We ran r2SCAN meta-GGA on Yb2PtGe6 [Amm2] and found that its energy above hull is 112 meV/atom, its cohesive energy is 4.14 eV/atom, its states at Fermi level is 0.62 per eV per atom, its unenhanced Sommerfeld coefficient is 13.05 mJ/(mol K²), its density is 8.94 g/cm³ and its formation energy with spin-orbit coupling is -0.478 eV/atom.
When Ru5NbZr2B2 [P4/mbm, No. 127] is calculated with r2SCAN meta-GGA, the energy above hull is 0.0 meV/atom, the cohesive energy is 6.85 eV/atom, the states at Fermi level is 0.27 per eV per atom, the unenhanced Sommerfeld coefficient is 6.3 mJ/(mol K²) and the density is 9.65 g/cm³.
When FeSi64 [P-43m, No. 215] is calculated with r2SCAN meta-GGA, the vibrational entropy (50 K) is 46 J/(mol K), the vibrational entropy (100 K) is 254 J/(mol K), the vibrational entropy (200 K) is 774 J/(mol K), the vibrational entropy (298 K) is 1235 J/(mol K), the vibrational entropy (600 K) is 2236 J/(mol K) and the vibrational entropy (1000 K) is 3029 J/(mol K).
We ran r²SCAN, harmonic, at constant volume on Zr3Nd2O9 [P-1, No. 2] and found that its harmonic heat capacity at 298 K by r2SCAN is 276 J/(mol K).
When In3Fr2 [I4/mmm, No. 139] is calculated with r2SCAN meta-GGA, the energy above hull is 0.0 meV/atom, the states at Fermi level is 0.06 per eV per atom, the unenhanced Sommerfeld coefficient is 0.75 mJ/(mol K²), the density is 6.21 g/cm³ and the formation energy with spin-orbit coupling is -0.266 eV/atom.
When BaCdS2 [Pnma] is calculated with r²SCAN+rVV10, the isochoric heat capacity (50 K) is 39.2 J/(mol K), the isochoric heat capacity (100 K) is 68.4 J/(mol K), the isochoric heat capacity (200 K) is 88.8 J/(mol K), the isochoric heat capacity (298 K) is 94.4 J/(mol K), the isochoric heat capacity (600 K) is 98.4 J/(mol K) and the isochoric heat capacity (1000 K) is 99.2 J/(mol K).
We ran PBEsol+DMFT on TiRbBr3 [P63/mmc, No. 194] (-2.4% biaxial strain in the (11-20) plane, other dimensions held) and found that its electronic heat capacity coefficient γ is 46.615 mJ/(mol K²).
When Pd3La7 [P63mc, No. 186] is calculated with r2SCAN meta-GGA, the isochoric heat capacity (50 K) is 169 J/(mol K), the isochoric heat capacity (100 K) is 224 J/(mol K), the isochoric heat capacity (200 K) is 243 J/(mol K), the isochoric heat capacity (298 K) is 246 J/(mol K), the isochoric heat capacity (600 K) is 249 J/(mol K) and the isochoric heat capacity (1000 K) is 249 J/(mol K).
When Ni3SnS4 [C2] is calculated with r2SCAN meta-GGA, the energy above hull is 92 meV/atom, the cohesive energy is 4.02 eV/atom, the states at Fermi level is 0.19 per eV per atom, the unenhanced Sommerfeld coefficient is 3.52 mJ/(mol K²), the density is 4.82 g/cm³ and the formation energy with spin-orbit coupling is -0.393 eV/atom.
When Zr2TiMg3 [P4/mmm] is calculated with PBEsol+DMFT, the electronic heat capacity coefficient γ is 9.438 mJ/(mol K²).
When VGeBi [I4mm, No. 107] is calculated with PBEsol+DMFT, the electronic heat capacity coefficient γ is 9.918 mJ/(mol K²).
We ran r2SCAN meta-GGA on In6Ag4Ba [P-6m2, No. 187] and found that its energy above hull is 21 meV/atom, its cohesive energy is 2.78 eV/atom, its states at Fermi level is 0.35 per eV per atom, its unenhanced Sommerfeld coefficient is 9.1 mJ/(mol K²) and its density is 7.93 g/cm³.
When TaNb2Cd2 [I4/mmm] is calculated with PBEsol+DMFT, the electronic heat capacity coefficient γ is 6.535 mJ/(mol K²).
When Ir5Fe [Cmmm, No. 65] is calculated with PBEsol+DMFT, the electronic heat capacity coefficient γ is 24.066 mJ/(mol K²).
When CrAg2Rb3F9 [P-3m1, No. 164] is calculated with r²SCAN+U, the energy above hull is 17 meV/atom, the states at Fermi level is 0.19 per eV per atom, the unenhanced Sommerfeld coefficient is 6.8 mJ/(mol K²) and the density is 4.77 g/cm³.
When GaCaSrGe [Amm2, No. 38] is calculated with r2SCAN meta-GGA, the energy above hull is 32 meV/atom, the cohesive energy is 3.31 eV/atom, the states at Fermi level is 0.28 per eV per atom, the unenhanced Sommerfeld coefficient is 2.64 mJ/(mol K²) and the density is 4.05 g/cm³.
We ran r2SCAN meta-GGA on Li3GdB2O6 [P21/c, No. 14] and found that its vibrational entropy (50 K) is 8 J/(mol K), its vibrational entropy (100 K) is 37 J/(mol K), its vibrational entropy (200 K) is 109 J/(mol K), its vibrational entropy (298 K) is 178 J/(mol K), its vibrational entropy (600 K) is 336 J/(mol K) and its vibrational entropy (1000 K) is 474 J/(mol K).
When Y5Al2O2 [Imma] is calculated with r²SCAN, harmonic, the ratio of the lowest phonon gap's upper edge to its lower (1 if there is no gap) by r2SCAN is 1.27, the zero-point energy by r2SCAN is 37.6 meV per atom and the vibrational entropy at 298 K by r2SCAN is 279.9 J/(mol K).
When La3GaO [Pm-3m] is calculated with r²SCAN+rVV10, the energy above hull is 1 meV/atom, the cohesive energy is 5.27 eV/atom, the states at Fermi level is 0.54 per eV per atom, the unenhanced Sommerfeld coefficient is 6.30 mJ/(mol K²) and the density is 6.73 g/cm³.
We ran r2SCAN meta-GGA on Au2Ag [Cmcm, No. 63] and found that its energy above hull is 3 meV/atom, its cohesive energy is 3.30 eV/atom, its states at Fermi level is 0.25 per eV per atom, its unenhanced Sommerfeld coefficient is 1.74 mJ/(mol K²), its density is 15.94 g/cm³ and its formation energy with spin-orbit coupling is -0.060 eV/atom.
When magnesium silicide (Mg2Si) [Pnma, No. 62] is calculated with r2SCAN meta-GGA, the isochoric heat capacity (50 K) is 12.6 J/(mol K), the isochoric heat capacity (100 K) is 38.1 J/(mol K), the isochoric heat capacity (200 K) is 61.2 J/(mol K), the isochoric heat capacity (298 K) is 68.1 J/(mol K), the isochoric heat capacity (600 K) is 73.2 J/(mol K) and the isochoric heat capacity (1000 K) is 74.1 J/(mol K). As measured, Mg2Si (Fm-3m) has a heat capacity of 70.29 J/(mol K) (290 to 373 K, mean over 17-100 C).
We ran PBEsol+DMFT on NiSi2P3 [Cm, No. 8] (Imm2 order) and found that its electronic heat capacity coefficient γ is 3.936 mJ/(mol K²).
When Sc2LiO3 [Cmcm, No. 63] is calculated with r²SCAN, harmonic, the ratio of the lowest phonon gap's upper edge to its lower (1 if there is no gap) by r2SCAN is 1, the zero-point energy by r2SCAN is 65.1 meV per atom and the vibrational entropy at 298 K by r2SCAN is 98.4 J/(mol K).
We ran r²SCAN+rVV10 on non-crystalline B0.47Al0.33Si0.2O0.72N0.59 (remark: a learned potential made the glass) and found that its vibrational entropy at 300 K is 1.36 k_B per atom and its zero-point energy is 116 meV/atom.
We ran r2SCAN meta-GGA on RuCo4Zr5 [P4/mmm, No. 123] and found that its energy above hull is 4 meV/atom, its cohesive energy is 5.76 eV/atom, its states at Fermi level is 0.53 per eV per atom, its unenhanced Sommerfeld coefficient is 12.4 mJ/(mol K²) and its density is 7.89 g/cm³.
We ran PBEsol+DMFT on Sc2ZrNiCu2Al3 [Amm2] (+0.75% biaxial strain in the (100) plane) and found that its electronic heat capacity coefficient γ is 10.881 mJ/(mol K²).
We ran r2SCAN meta-GGA on Ag7Ca3Ge4 [Imm2, No. 44] and found that its energy above hull is 44 meV/atom, its cohesive energy is 3.29 eV/atom, its states at Fermi level is 0.27 per eV per atom, its unenhanced Sommerfeld coefficient is 9.0 mJ/(mol K²) and its density is 6.84 g/cm³.
We ran r2SCAN meta-GGA on CuPtW [P4/nmm, No. 129] and found that its energy above hull is 34 meV/atom, its cohesive energy is 6.00 eV/atom, its states at Fermi level is 0.41 per eV per atom, its unenhanced Sommerfeld coefficient is 2.91 mJ/(mol K²), its density is 17.26 g/cm³ and its formation energy with spin-orbit coupling is -0.140 eV/atom.
When GaNiV [P63/mmc, No. 194] is calculated with r2SCAN meta-GGA, the energy above hull is 0.0 meV/atom, the cohesive energy is 4.40 eV/atom, the states at Fermi level is 0.57 per eV per atom, the unenhanced Sommerfeld coefficient is 4.02 mJ/(mol K²) and the density is 7.75 g/cm³.
We ran r2SCAN meta-GGA on Ti3P-type La3Ge and found that its cohesive energy is 4.49 eV/atom, its states at Fermi level is 0.76 per eV per atom, its unenhanced Sommerfeld coefficient is 7.16 mJ/(mol K²) and its density is 6.28 g/cm³.
We ran r2SCAN meta-GGA on Ca3Zn2P4 [C2/m] and found that its isochoric heat capacity (50 K) is 46.8 J/(mol K), its isochoric heat capacity (100 K) is 124.2 J/(mol K), its isochoric heat capacity (200 K) is 188.1 J/(mol K), its isochoric heat capacity (298 K) is 206.1 J/(mol K), its isochoric heat capacity (600 K) is 219.6 J/(mol K) and its isochoric heat capacity (1000 K) is 223.2 J/(mol K).
When TiScN2 [R-3m, No. 166] is calculated with r2SCAN meta-GGA, the vibrational entropy (50 K) is 0.8 J/(mol K), the vibrational entropy (100 K) is 7.6 J/(mol K), the vibrational entropy (200 K) is 32.4 J/(mol K), the vibrational entropy (298 K) is 58.0 J/(mol K), the vibrational entropy (600 K) is 116.8 J/(mol K) and the vibrational entropy (1000 K) is 165.2 J/(mol K).